Calculated properties

| formula | space group | system | functional | result | experiment |
|---|---|---|---|---|---|
| LuOI | P4/nmm | - | Boltzmann equation in r²SCAN+rVV10 | average κ_L at 300 K (BTE, r2SCAN) 4.71 W m⁻¹ K⁻¹; κ_lat along the lowest-conductivity axis (T = 300 K, BTE, r²SCAN) 0.56 W m⁻¹ K⁻¹; relative coherence contribution to the lattice thermal conductivity at 300 K (BTE, r2SCAN) 2 %; mean relative phonon linewidth at 300 K (dispersion-corrected r2SCAN) 2.2 %; lattice thermal conductivity anisotropy κ_max/κ_min at 300 K (dispersion-corrected r2SCAN) 12.1 | - |
| AgIn₂S₃Cl | Imm2 | temperature: 300 | Boltzmann equation in r²SCAN | average κ_L at 300 K (BTE, r2SCAN) 0.73 W m⁻¹ K⁻¹ | - |
| La₂GeI₂ | R3̄m | temperature: 300 | Boltzmann equation in r²SCAN+D4 | average κ_L at 300 K (BTE, r2SCAN) 3.26 W m⁻¹ K⁻¹ | - |
| RaGa₂S₄ | Cccm | temperature: 300 | Boltzmann equation in r²SCAN | average κ_L at 300 K (BTE, r2SCAN) 4.13 W m⁻¹ K⁻¹ | - |
| SrLaAlO₄ | I4mm | temperature: 300, grain: 20 | Boltzmann equation in r²SCAN | average κ_L at 300 K (BTE, r2SCAN) 9.20 W m⁻¹ K⁻¹; κ_lat along the lowest-conductivity axis (T = 300 K, BTE, r²SCAN) 7.73 W m⁻¹ K⁻¹; κ_L,max/κ_L,min at 300 K (r2SCAN, BTE) 1.28; mean ratio of phonon line width to phonon frequency at 300 K (DFT-BTE, r2SCAN) 2.3 %; relative coherence contribution to the lattice thermal conductivity at 300 K (BTE, r2SCAN) 4 %; κ_L (r2SCAN, T = 300 K, grain size 20 nm) 3.8 W m⁻¹ K⁻¹ | SrLaAlO4 (I4/mmm): thermal conductivity 6.1 W/(m K) (single crystal, Yb-doped laser crystal) |
| RhBO₃ | R3̄c | temperature: 300, grain: 20 | Boltzmann equation in r²SCAN | average κ_L at 300 K (BTE, r2SCAN) 63.14 W m⁻¹ K⁻¹; κ_lat along the lowest-conductivity axis (T = 300 K, BTE, r²SCAN) 58.22 W m⁻¹ K⁻¹; κ_L,max/κ_L,min at 300 K (r2SCAN, BTE) 1.13; mean ratio of phonon line width to phonon frequency at 300 K (DFT-BTE, r2SCAN) 0.6 %; relative coherence contribution to the lattice thermal conductivity at 300 K (BTE, r2SCAN) 1 %; κ_L (r2SCAN, T = 300 K, grain size 20 nm) 11.7 W m⁻¹ K⁻¹ | - |
| Cs₃CuTiSe₄ | P2/c | temperature: 300 | Boltzmann equation in r²SCAN | average κ_L at 300 K (BTE, r2SCAN) 0.34 W m⁻¹ K⁻¹ | - |
| NaReN₂ | R3m | temperature: 300 | Boltzmann equation in r²SCAN | average κ_L at 300 K (BTE, r2SCAN) 67.36 W m⁻¹ K⁻¹; relative coherence contribution to the lattice thermal conductivity at 300 K (BTE, r2SCAN) 0.0 % | - |
| Ba₃HfSiSe₇ | P6₃ | temperature: 300 | Boltzmann equation in r²SCAN+rVV10 | average κ_L at 300 K (BTE, r2SCAN) 0.89 W m⁻¹ K⁻¹; κ_lat along the lowest-conductivity axis (T = 300 K, BTE, r²SCAN) 0.59 W m⁻¹ K⁻¹; κ_L,max/κ_L,min at 300 K (r2SCAN, BTE) 2.49; mean relative phonon linewidth at 300 K (dispersion-corrected r2SCAN) 3.4 %; coherence fraction κ_C/(κ_P + κ_C) at 300 K in vdW-corrected r2SCAN 21 % | - |
| ErOI | P4/nmm | temperature: 300 | Boltzmann equation in r²SCAN+rVV10 | average κ_L at 300 K (BTE, r2SCAN) 6.27 W m⁻¹ K⁻¹; κ_lat along the lowest-conductivity axis (T = 300 K, BTE, r²SCAN) 0.67 W m⁻¹ K⁻¹; lattice thermal conductivity anisotropy κ_max/κ_min at 300 K (dispersion-corrected r2SCAN) 13.4; mean relative phonon linewidth at 300 K (dispersion-corrected r2SCAN) 1.6 %; relative coherence contribution to the lattice thermal conductivity at 300 K (BTE, r2SCAN) 2 % | - |
| Bi₆MoO₁₂ | R3̄ | temperature: 300 | Boltzmann equation in r²SCAN | average κ_L at 300 K (BTE, r2SCAN) 1.23 W m⁻¹ K⁻¹ | - |